DFT results

monoclinic Ta₄Pd₃Te₁₆ (space group C2/m, monoclinic) | r²SCAN+rVV10 | partial DOS of Pd 4d states at E_F per eV and Pd atom 0.41 | partial DOS of Ta 5d states at E_F per eV and Ta atom 0.38 | partial DOS of Te 5s states at E_F per eV and Te atom 0.016 | partial DOS of Te 5p states at E_F per eV and Te atom 0.33
Ag2Al2Te3S (space group C2), electrons | r²SCAN+SOC | highest power factor normalised by the relaxation time at room temperature with a Seebeck coefficient of magnitude no less than 100 microvolts per K 1.7 ×10¹⁰ W/(m K² s) | highest power factor normalised by the relaxation time at 600 K with a Seebeck coefficient of magnitude no less than 100 microvolts per K 4.6 ×10¹⁰ W/(m K² s) | highest power factor normalised by the relaxation time at 900 K with a Seebeck coefficient of magnitude no less than 100 microvolts per K 13 ×10¹⁰ W/(m K² s)
Y3Sc2Al3O12 (space group Ia-3d) | r²SCAN | four-phonon contribution to the total scattering rate of heat-carrying phonons at room temperature (BTE, r2SCAN) 3.3 %
monoclinic BaCr(AsO₄)₂ (space group C2/m, monoclinic) | r²SCAN+U | NN As–O separation 1.66 Å | NN Cr–O separation 1.84 Å | NN Ba–O separation 2.74 Å
tetragonal YNi₂RuB (space group P4/mmm, tetragonal) | r²SCAN | number of electrons in occupied 2p states per B atom 2.7 | centre of gravity of the occupied B 2p states with respect to the Fermi energy -4.42 eV
hexagonal Mn₄AuGeN₂ (space group P6̄m2, hexagonal) | r²SCAN | abs(C_Q) for N 0.204 MHz | highest ν_NQR(N) 0.184 MHz
orthorhombic La₂Sn₃Bi₃ (space group Pmmm, orthorhombic) | r²SCAN+rVV10 | ε′(633 nm) -11 | imaginary relative permittivity (2nk) at 633 nm 22
SrC (space group C2/m) | r²SCAN+rVV10 | bare plasma frequency ω_pl 3.04 eV | RMS Fermi velocity 4.18 ×10⁵ m/s | electrical resistivity times electron MFP 23.5 ×10⁻¹⁶ Ω m² | ħω_p,min 1.25 eV | largest intraband plasma frequency 3.96 eV | ρλ product along the best axis 14.8 ×10⁻¹⁶ Ω m²
monoclinic Rb₆AlSb₃ (space group P2₁/m, monoclinic), neutral vacant Al site, Al-rich regime | r²SCAN+rVV10 | formation energy E_f 1.91 eV
tetragonal La₂Mn₃ZnSi₄ (space group P4̄m2, tetragonal) | SevenNet-l3i5 (machine-learned potential) (remark: without LO-TO splitting) | maximum zone-center phonon frequency (no LO-TO splitting) 342 cm^-1
orthorhombic Sr₃As₄ (space group Fdd2, orthorhombic), Si substitutional on As, 16b site (0.09, 0.5, 0.0), under growth conditions most favorable to the defect | r²SCAN+rVV10 with HSE06 band edges | defect formation enthalpy with the Fermi energy at midgap 1.60 eV
rhombohedral ZrNBr (zirconium nitride bromide) (space group R3̄m, rhombohedral), Al substitutional on Zr, at the defect's most favorable μ limit | r²SCAN+rVV10 with HSE06 band edges (remark: further charges may be stable) | ΔE_f(q = +2) with the Fermi energy at the VBM 2.24 eV | ΔE_f(q = -1) with the Fermi energy at the VBM 3.43 eV
cubic aluminum monophosphide, Al self-interstitial | DD-RSH-CAM | ZPL energy for hole capture by the +2 charge state 0.98 eV | relaxation energy for hole capture in charge state +2 0.15 eV | E_em (radiative h⁺ capture, initial charge +2) 0.82 eV | FWHM at room temperature of the luminescence from hole capture by a centre of charge +2 0.21 eV
hexagonal Mn₅Ge₃ (space group P6₃/mcm, hexagonal) | r²SCAN | crystal density 7.30 g/cm3 | ΔE vs. competing phases -32 meV/atom | crystal binding energy relative to isolated atoms 3.67 eV/atom | DOS(E_F) 0.41 per eV per atom
tetragonal Na₂BaAu₄ (space group I4/mmm, tetragonal) | r²SCAN | density of states at the Fermi level with spin-orbit coupling 0.21 per eV per atom
Sr3Ta4O12 (space group Im-3) | r²SCAN+rVV10 | formation energy -3.27 eV/atom